{"formula": "h-BN", "sg": "P6₃/mmc", "case": "nitrogen-on-boron antisite", "xc": "r2SCAN+rVV10 with HSE06 band edges", "remark": "further charges may be stable; The perfect crystal gains by a distortion that a defect or a carrier set off in another calculation, so it is probably unstable at 0 K, and these numbers are for the undistorted form", "unpaired electrons (charge +2)": 0.00, "unpaired electrons (charge +1)": 1, "unpaired electrons (charge 0)": 0.00}
{"formula": "tetragonal double perovskite Sr₂GaSbO₆", "case": "substitutional nitrogen impurity at the oxygen site, 4e site (0, 0, 0.25)", "xc": "r2SCAN with HSE06 band edges", "unpaired electrons (charge +1)": 2, "unpaired electrons (charge 0)": 1, "unpaired electrons (charge -1)": 0.00}
{"formula": "CuAu-ordered CuAlS₂", "case": "aluminum-site vacancy", "xc": "r2SCAN with HSE06 band edges", "unpaired electrons (charge 0)": 1, "unpaired electrons (charge -2)": 1, "unpaired electrons (charge -3)": 0.00}
{"formula": "H-type La₂Si₂O₇", "case": "oxygen-site vacancy, 2i Wyckoff site with reduced coordinates (0.06, 0.98, 0.15)", "xc": "r2SCAN with HSE06 band edges", "remark": "further charges may be stable", "unpaired electrons (charge +2)": 0.00, "unpaired electrons (charge +1)": 1, "unpaired electrons (charge 0)": 0.00, "unpaired electrons (charge -1)": 1, "unpaired electrons (charge -2)": 0.00}
{"formula": "Rb₂Mg₅As₄", "sg": "Cmcm", "case": "substitutional lithium impurity at the magnesium site, crystallographic site 4c, frac. coords. [0, 0.01, 0.25]", "xc": "r2SCAN+rVV10 with HSE06 band edges", "remark": "further charges may be stable", "unpaired electrons (charge 0)": 1, "unpaired electrons (charge -1)": 0.00}
{"formula": "Sc₆WO₁₂", "sg": "R3̄", "case": "tungsten-on-scandium antisite", "xc": "r2SCAN with HSE06 band edges", "unpaired electrons (charge +3)": 0.00, "unpaired electrons (charge +2)": 1, "unpaired electrons (charge +1)": 2, "unpaired electrons (charge 0)": 1, "unpaired electrons (charge -1)": 0.00, "unpaired electrons (charge -2)": 1}
{"formula": "YAg₂GaS₄", "sg": "P1", "case": "yttrium-site vacancy, Wyckoff site 1a, x = 0.86, y = 0.08, z = 0.44", "xc": "r2SCAN with HSE06 band edges", "remark": "further charges may be stable", "unpaired electrons (charge +1)": 0.00, "unpaired electrons (charge 0)": 1, "unpaired electrons (charge -3)": 0.00}
{"formula": "Li7TaO6", "sg": "R3", "case": "interstitial O", "xc": "r2SCAN with HSE06 band edges", "unpaired electrons (charge +2)": 0.00, "unpaired electrons (charge +1)": 1, "unpaired electrons (charge 0)": 0.00, "unpaired electrons (charge -1)": 1, "unpaired electrons (charge -2)": 0.00}
{"formula": "Sc6MoO12", "sg": "R-3", "case": "Mo on Sc's site", "xc": "r2SCAN with HSE06 band edges", "remark": "further charges may be stable", "unpaired electrons (charge +3)": 0.00, "unpaired electrons (charge +2)": 1, "unpaired electrons (charge +1)": 2}
{"formula": "Ruddlesden-Popper Ba2SnO4", "sg": "I4/mmm", "case": "Sb on Sn's site", "xc": "r2SCAN with HSE06 band edges", "unpaired electrons (charge +1)": 0.00, "unpaired electrons (charge 0)": 1, "unpaired electrons (charge -1)": 0.00}
{"formula": "Zr₃O₃N₂", "sg": "Cm", "case": "native nitrogen interstitial", "xc": "r2SCAN with HSE06 band edges", "remark": "further charges may be stable", "unpaired electrons (charge +3)": 0.00, "unpaired electrons (charge +1)": 2, "unpaired electrons (charge 0)": 1, "unpaired electrons (charge -1)": 0.00, "unpaired electrons (charge -3)": 0.00}
{"formula": "Sc11Nb3O24", "sg": "P1", "case": "interstitial O", "xc": "r2SCAN with HSE06 band edges", "unpaired electrons (charge +2)": 0.00, "unpaired electrons (charge +1)": 1, "unpaired electrons (charge 0)": 0.00, "unpaired electrons (charge -2)": 0.00}